DFT results

GeOTi2 (#166) by DFT-HSE06 (remark: without LO-TO splitting) -> highest phonon wavenumber at q = 0 (without LO–TO splitting) 501 cm⁻¹
Hf5IrNi2 (#140) by DFT-r2SCAN -> shortest Ni–Ni bond length 2.38 Å, nearest-neighbour bond length d(Hf–Ni) 2.54 Å, nearest-neighbour bond length d(Hf–Ir) 2.77 Å